PdTl₂ (I4/mcm, tetragonal) was studied in anisotropic Eliashberg theory in PBEsol, where its anisotropic Eliashberg Tc equals 0.9 K. In the lab, it shows a superconducting temperature of 1.32 K (C16).
Within anisotropic Eliashberg theory in PBEsol, ThCo2B2C (I4/mmm) is found to have an anisotropic Eliashberg Tc of 0.0 K.
Within anisotropic Eliashberg theory in PBEsol, Ti₂MoB₂ (Cmmm, orthorhombic) is found to have an anisotropic Eliashberg Tc of 1.1 K.
Within anisotropic Eliashberg theory in PBEsol, Ra₃Au (Immm, orthorhombic) is found to have an anisotropic Eliashberg Tc of 0.0 K.
Hf2PS (P-6m2) was studied in anisotropic Eliashberg theory in PBEsol, where its anisotropic Eliashberg Tc equals 1.1 K.
Within anisotropic Eliashberg theory in PBEsol, Zr3Ge (Pm-3n) is found to have an anisotropic Eliashberg Tc of 12.1 K. Experiment gives Zr3Ge (tP32 (Ti3P), P42/n) a superconducting temperature of 0.4 K.
Within anisotropic Eliashberg theory in PBEsol, Ca2Pt (Fm-3m) is found to have an anisotropic Eliashberg Tc of 0.0 K.
Ca₂IrAl (R3m, rhombohedral) was studied in anisotropic Eliashberg theory in PBEsol, where its anisotropic Eliashberg Tc equals 0.5 K.
Zr₂CO (R3̄m, rhombohedral) was studied in anisotropic Eliashberg theory in PBEsol, where its anisotropic Eliashberg Tc equals 1.6 K.
Within anisotropic Eliashberg theory in PBEsol, V₆OsPd (Pm3̄, cubic) is found to have an anisotropic Eliashberg Tc of 0.0 K.
Within anisotropic Eliashberg theory in PBEsol, Sc₂BeZn (Fm3̄m, cubic) is found to have an anisotropic Eliashberg Tc of 0.6 K.
Na₂PtH₃ (P4₂/mmc, tetragonal) was studied in anisotropic Eliashberg theory in PBEsol, where its anisotropic Eliashberg Tc equals 0.4 K.
Within anisotropic Eliashberg theory in PBEsol, Ni₆SbTe₂ (I4mm, tetragonal) is found to have an anisotropic Eliashberg Tc of 0.0 K.
SrPdSi₃ (I4mm, tetragonal) was studied in anisotropic Eliashberg theory in PBEsol, where its anisotropic Eliashberg Tc equals 1.4 K.
NaGaSi (P4/nmm, tetragonal) was studied in anisotropic Eliashberg theory in PBEsol, where its anisotropic Eliashberg Tc equals 0.4 K.
Li4MoB4 (P-3m1) was studied in anisotropic Eliashberg theory in PBEsol, where its anisotropic Eliashberg Tc equals 3.3 K.
Within anisotropic Eliashberg theory in PBEsol, ScNi (Pm3̄m, cubic) is found to have an anisotropic Eliashberg Tc of 0.0 K.
CaGeH (R3̄m, rhombohedral) was studied in anisotropic Eliashberg theory in PBEsol, where its anisotropic Eliashberg Tc equals 0.1 K.
Within anisotropic Eliashberg theory in PBEsol, ScPd5Al2 (I4/mmm) is found to have an anisotropic Eliashberg Tc of 0.0 K.
Within anisotropic Eliashberg theory in PBEsol, PdBeAs (F4̄3m, cubic) is found to have an anisotropic Eliashberg Tc of 7.2 K.
Within anisotropic Eliashberg theory in PBEsol, rock-salt HfN (Fm-3m) is found to have an anisotropic Eliashberg Tc of 7.7 K. In experiments on it, the superconducting temperature is 6.2 K.
Within anisotropic Eliashberg theory in PBEsol, NiHg (Pm-3m) is found to have an anisotropic Eliashberg Tc of 0.0 K.
Within anisotropic Eliashberg theory in PBEsol, LiZr₂TcIn₂ (P4/mmm, tetragonal) is found to have an anisotropic Eliashberg Tc of 6.0 K.
ThBeGa₂B (I4mm, tetragonal) was studied in anisotropic Eliashberg theory in PBEsol, where its anisotropic Eliashberg Tc equals 0.5 K.